Computed values

SmHO in P4/nmm, #129, light: 405, lifetime: 1, gap: HSE06, bands: semilocal by AMSET (on r²SCAN's bands) → electron mobility μn in the solar cell 137.0 cm²/(V s), hole mobility in the cell 106.3 cm²/(V s)